Calculated properties

formula; space group; system; method; result
Y6C2OS3; C2/m; -; r2SCAN meta-GGA; "mean Bader basin volume (Y) 14.4 Å³; mean Bader basin volume (C) 20.5 Å³; mean Bader basin volume (O) 15.8 Å³; mean Bader basin volume (S) 25.8 Å³"
Zr2PdIn; P4/mmm; -; r2SCAN meta-GGA; formation energy -0.50 eV/atom
W5RuIr4; P4/mmm; iridium-193 Mössbauer spectra; r2SCAN meta-GGA; mean isomer shift against Ir metal 0.76 mm/s
ScAgAl2; P4/mmm; -; r2SCAN meta-GGA; "states at the Fermi level per eV per atom of its element (Sc 3d) 0.80; states at the Fermi level per eV per atom of its element (Ag 4d) 0.095; states at the Fermi level per eV per atom of its element (Al 3p) 0.28"